Computed values

When RuY3 [#62] is calculated with DFT-r2SCAN, the shear modulus is 28.0 GPa, the Young's modulus is 72.9 GPa, the Poisson ratio is 0.30, the density is 5.69 g/cm³, the hydrostatic bulk modulus is 61.8 GPa and the universal anisotropy index is 0.21.
When Ge2O6Ti [#136] is calculated with r2SCAN+rVV10, averaged at 300 K, the mean hole mass is 1.58 mₑ.
We ran TM on In2LiSbTe2 [#119] ((110)-plane biaxial strain: -0.75%) and found that its energy relative to the unstrained cell is 0.511 meV/atom and its mean in-plane stress, positive in tension is -0.281 GPa.
We ran DFT-PBEsol on the As4Ga4HgS (11-20) surface [#160] (8.0 Å thin film) and found that its calculated band gap is 1.23 eV.
We ran a learned potential on amorphous Y39Si37Sr24 oxide and found that its density is 4.099 g/cm³, its number density is 69.471 atoms/nm³ and its mean coordination of the cations is 5.759.
We ran DFT-PBEsol on ordered Ba1.5Sr0.5GeO3 [#164] (under biaxial strain of +2% in the (10-10) plane, other dimensions fixed) (remark: doubtful) and found that its electron effective mass is 0.74 electron masses.
We ran r2SCAN+SOC on hole carriers in C2CuN7Sr6 [#14] (remark: The undoped crystal's own electrons and holes change the coefficient by 10 μV/K or more up to 10¹⁸ per cm³ at 900 K, and the second set's often at heavier doping and lower temperature too. Those values hang on the gap, and on giving electrons and holes the same relaxation time. r2SCAN usually makes a gap too narrow. HSE06 gives these bands a gap of 2.31 eV; The holes are so heavy that they may hop rather than move in bands, which the calculation assumes) and found that its highest power factor over relaxation time (300 K) is 7.8 ×10¹⁰ W/(m K² s), its highest power factor over relaxation time (600 K) is 7.2 ×10¹⁰ W/(m K² s) and its highest power factor over relaxation time (900 K) is 6.9 ×10¹⁰ W/(m K² s).
We ran r2SCAN+rVV10 on Fm-3m BaSe(100) on Fd-3m Si(100), fit 2 and found that its work of separation is 0.710 J/m², its shortest distance across is 2.38 Å and its interface dipole is -2.21 eV.
When Al2GaO6Sc [#160] is calculated with DFT-r2SCAN, the density is 4.373 g/cm³, the mean distance to the nearest neighbour is 1.914 Å, the lattice constant a is 3.136 Å, the lattice constant c is 35.40 Å and the mean distance from the Sc site to its 6 nearest neighbours is 2.101 Å.
When O6V2Zn [#5] ([010], [001] shear strain component = +3.6%) is calculated with DFT-PBEsol, the mean distance to the nearest neighbour is 1.733 Å and the shortest distance from Zn to its first shell of neighbours is 1.907 Å.
We ran r2SCAN+rVV10 on Cl6INa [#15] and found that its mean Bader charge (Na) is 0.90 e, its mean Bader charge (I) is 1.79 e and its mean Bader charge (Cl) is -0.45 e.
We ran DFT-r2SCAN on HfMn6Co6 [Immm] and found that its magnetisation is 2.06 T and its spin polarisation at Fermi level is -49 %.